intermetallic ScNi2Zn in Immm, no. 71 | PBEsol+DMFT | electronic specific heat coefficient: 7.932 mJ/(mol K²)
Ge2V2O7 in C2/c | r2SCAN+U | constant-volume heat capacity at 50 K: 30 J/(mol K) | constant-volume heat capacity at 100 K: 80 J/(mol K) | constant-volume heat capacity at 200 K: 153 J/(mol K) | constant-volume heat capacity at 298 K: 196 J/(mol K) | constant-volume heat capacity at 600 K: 248 J/(mol K) | constant-volume heat capacity at 1000 K: 264 J/(mol K)
Pd5TlSb in P4/mmm | DFT (r2SCAN) | hull distance: 0.0 meV atom⁻¹ | cohesive energy per atom: 3.96 eV/atom | total DOS at the Fermi energy: 0.17 per eV per atom | γ_band: 2.87 mJ/(mol K²) | calculated density: 11.55 g/cm³ | formation energy per atom including spin-orbit coupling: -0.363 eV/atom
Pd2PuGeSi in I4mm, no. 107 | DFT (r2SCAN) | hull distance: 0.0 meV atom⁻¹ | cohesive energy per atom: 4.77 eV/atom | total DOS at the Fermi energy: 0.85 per eV per atom | γ_band: 9.95 mJ/(mol K²) | calculated density: 10.33 g/cm³ | formation energy per atom including spin-orbit coupling: -0.764 eV/atom
Ba6Sb2I3Br in C2/m, no. 12 | r2SCAN+rVV10 | hull distance: 20 meV atom⁻¹ | cohesive energy per atom: 3.76 eV/atom | total DOS at the Fermi energy: 0.40 per eV per atom | γ_band: 11.4 mJ/(mol K²) | calculated density: 5.00 g/cm³ | formation energy per atom including spin-orbit coupling: -1.687 eV/atom
MnCo3As4 in P2/m | DFT (r2SCAN) | hull distance: 62 meV atom⁻¹ | cohesive energy per atom: 3.83 eV/atom | total DOS at the Fermi energy: 0.40 per eV per atom | γ_band: 7.52 mJ/(mol K²) | calculated density: 7.56 g/cm³
kesterite Ag2ZnGeS4 in I-4 | r2SCAN, quasi-harmonic to first order, at constant pressure, with the electrons' part, if any | heat capacity at constant pressure at 300 K (r2SCAN): 183.2 J/(mol K)
intermetallic Ba3SrMg8 in P3m1, no. 156 | DFT (r2SCAN) | hull distance: 3 meV atom⁻¹ | cohesive energy per atom: 1.90 eV/atom | total DOS at the Fermi energy: 0.80 per eV per atom | γ_band: 22.7 mJ/(mol K²) | calculated density: 2.88 g/cm³